When Ni9ZnBi2 (P4/mmm, no. 123) is calculated with SevenNet-0 (machine-learned potential), the C44 is 56.76 GPa, the Poisson's ratio from the Hill-averaged bulk and shear moduli is 0.343, the aggregate compressional wave velocity VP is 4.411 km s⁻¹, the vt (polycrystal) is 2.155 km s⁻¹ and the Debye temperature (elastic) is 305.9 K. We ran PET-OMat-S (machine-learned potential) on In4BSb5 (R3m, no. 160) and found that its C44 is 18.03 GPa, its Poisson's ratio from the Hill-averaged bulk and shear moduli is 0.321, its empirical Vickers hardness estimate is 2.580 GPa, its aggregate compressional wave velocity VP is 3.441 km s⁻¹, its vt (polycrystal) is 1.768 km s⁻¹ and its Debye temperature (elastic) is 184.2 K. We ran PET-OMat-S (machine-learned potential) on RuRh2Al3 (P4/mmm, no. 123) and found that its C44 is 107.7 GPa, its Poisson's ratio from the Hill-averaged bulk and shear moduli is 0.258, its aggregate compressional wave velocity VP is 6.530 km s⁻¹, its vt (polycrystal) is 3.730 km s⁻¹ and its Debye temperature (elastic) is 518.1 K.